r2SCAN+rVV10 run on Y6Sn2SbSe3 (C2/m, no. 12) finished: mean imaginary part of the interband dielectric function from 800 to 2500 nm = 9.2